Within r²SCAN, the scandium zirconium tantalum nitride Sc₃Zr₂TaN₆ (space group C2/m) is found to have an unscreened Drude ħω_p of 6.02 eV, a minimum principal-axis bare plasma energy ħω_p,min of 5.35 eV, a first (lowest) plasmon energy of 2.62 eV, a transparency bandwidth above the plasmon resonance of 0.04 eV, a LSPR quality factor −ε′/ε″ (λ = 633 nm) of 3.5 and an absorptance averaged over the solar spectrum in the opaque limit of 27 %.
Within r²SCAN, the Hf-Zr-Fe-Rh compound HfZrFeRh (space group F-43m) is found to have an unscreened Drude ħω_p of 4.66 eV, a first (lowest) plasmon energy of 12.83 eV, an absorptance averaged over the solar spectrum in the opaque limit of 43 %, a luminous transmittance of a 10 nm thick film of 23 % and an avg. Im ε_inter for λ from 800 to 2500 nm of 31.